{"compound": "Cu(HSeO3)2·2H2O", "space_group": "P21/c", "method": "r2SCAN+rVV10", "elastic constant C44 [GPa]": 19.1, "elastic constant C55 [GPa]": 18.8, "elastic constant C66 [GPa]": 23.2, "elastic constant C15 [GPa]": -1.0, "elastic constant C25 [GPa]": 1.2, "elastic constant C35 [GPa]": 1.3}
{"compound": "MnFe2Si", "space_group": "P4/mmm, tetragonal", "method": "r²SCAN", "elastic constant C11 [GPa]": 261, "elastic constant C12 [GPa]": 186, "elastic constant C13 [GPa]": 142, "elastic constant C33 [GPa]": 262, "elastic constant C44 [GPa]": 121, "elastic constant C66 [GPa]": 175}
{"compound": "Ga5MnSc", "space_group": "P4/mmm, tetragonal", "method": "r²SCAN", "elastic constant C11 [GPa]": 153, "elastic constant C12 [GPa]": 16.1, "elastic constant C13 [GPa]": 66.2, "elastic constant C33 [GPa]": 135, "elastic constant C44 [GPa]": 55.3, "elastic constant C66 [GPa]": 38.3}
{"compound": "C8H6Br2O4", "space_group": "P21/c, monoclinic", "method": "r2SCAN+rVV10", "elastic constant C11 [GPa]": 34.2, "elastic constant C12 [GPa]": 8.7, "elastic constant C13 [GPa]": 8.7, "elastic constant C22 [GPa]": 17.7, "elastic constant C23 [GPa]": 14.5, "elastic constant C33 [GPa]": 19.5}
{"compound": "AlMn3", "space_group": "Pmmm, orthorhombic", "method": "r²SCAN", "elastic constant C11 [GPa]": 127, "elastic constant C12 [GPa]": 81.2, "elastic constant C13 [GPa]": 44.7, "elastic constant C22 [GPa]": 110, "elastic constant C23 [GPa]": 62.4, "elastic constant C33 [GPa]": 147}
{"compound": "RbIn3S5", "space_group": "P2/m", "method": "r2SCAN+rVV10", "elastic constant C44 [GPa]": 20.8, "elastic constant C55 [GPa]": 20.5, "elastic constant C66 [GPa]": 12.1, "elastic constant C15 [GPa]": 5.0, "elastic constant C25 [GPa]": 4.9, "elastic constant C35 [GPa]": 3.9}
{"compound": "Y4Sb3P", "space_group": "Cmmm", "method": "r2SCAN+rVV10", "elastic constant C44 [GPa]": 32.5, "elastic constant C55 [GPa]": 74.2, "elastic constant C66 [GPa]": 32.0}
{"compound": "AuCu6Ni", "space_group": "P4/mmm, tetragonal", "method": "r²SCAN", "elastic constant C11 [GPa]": 217, "elastic constant C12 [GPa]": 146, "elastic constant C13 [GPa]": 150, "elastic constant C33 [GPa]": 207, "elastic constant C44 [GPa]": 88.9, "elastic constant C66 [GPa]": 91.0}